DFT results

Formula & Space group & Theory & Result \\
\hline
cesium manganese chloride Cs$_2$MnCl$_5$ & I4mm & r2SCAN + SOC & MAE/V 0.17 MJ/m³; magnetic anisotropy ΔE 0.27 meV per magnetic atom; magnetic polarization J (spin only) 0.18 T \\
AgIrCl6 & C2 & r2SCAN + SOC & MAE/V 1.03 MJ/m³; magnetic anisotropy ΔE 0.60 meV per magnetic atom \\
intermetallic CrFe$_2$Rh$_2$ & C2/c & r2SCAN + SOC & MAE/V 0.59 MJ/m³; magnetic anisotropy ΔE 0.081 meV per magnetic atom; magnetic hardness parameter κ 1.29; BH_max limit 89 kJ/m³; magnetic polarization J (spin only) 0.67 T \\
Zr2MnAl3 & P63/mmc & r2SCAN + SOC & MAE/V 0.23 MJ/m³; magnetic anisotropy ΔE 0.15 meV per magnetic atom \\